rVV10 run on C8H6O2 (P21/c, monoclinic) (remark: doubtful) finished: hole eff. mass (directional harmonic avg.) = 3.721 m0
r2SCAN+rVV10 run on ZnF2(101) (P42/mnm)/Li2O(111) (Fm-3m) interface finished: work of separation = 0.82 J m⁻², minimum interfacial distance = 1.88 Å, interfacial dipole shift = 2.05 eV
r2SCAN run on Mn7GeN2 (P4/mmm) finished: N(EF) = 0.50 per eV per atom
r2SCAN with spin–orbit coupling run on CsGa7 (R-3m, rhombohedral) (remark: The undoped crystal's own electrons and holes change the coefficient by 10 μV/K or more up to 10²⁰ per cm³ at 300 K, up to 10²⁰ at 600 K and up to 10²⁰ at 900 K, and the second set's often at heavier doping and lower temperature too. Those values, of which some even have their sign reversed, hang on the overlap, and on giving electrons and holes the same relaxation time. r2SCAN can close a real gap. HSE06 gives these bands no gap) finished: intrinsic carrier concentration at room temperature = 6.2e+20 per cm³, intrinsic carrier concentration at 600 K = 6.3e+20 per cm³, intrinsic carrier concentration at 900 K = 6.6e+20 per cm³
r2SCAN+SOC run on W3RhB3 (Cmcm), neutral W vacancy (15-fold site), 42-atom cell, from the pure elements (remark: doubtful: it includes the strain energy of another functional's geometry) finished: formation energy E_f = 2.5 eV
r2SCAN run on Sr2PdSi3 (P6/mmm, hexagonal) finished: G = 45 GPa, Young's modulus = 110 GPa
r2SCAN run on Mg2TiCo5B2 (P4/mbm, tetragonal) finished: unsigned quadrupole coupling constant (QCC) of Ti = 12.0 MHz, maximum titanium nuclear quadrupole resonance (NQR) frequency = 2.57 MHz, electric field gradient Vzz at B = 0.20 ×10²¹ V/m², EFG asymmetry parameter η at the B site = 0.98, unsigned quadrupole coupling constant (QCC) of B = 0.196 MHz, maximum boron nuclear quadrupole resonance (NQR) frequency = 0.112 MHz
r2SCAN with spin–orbit coupling run on C24H24N2O12 (P-1, triclinic) finished: valence-band spin splitting = 0.00 meV, α (VB spin splitting) = 0.00 eV Å, spin-orbit-induced spin splitting in the conduction band = 0.00 meV, conduction-band spin-splitting constant α = 0.00 eV Å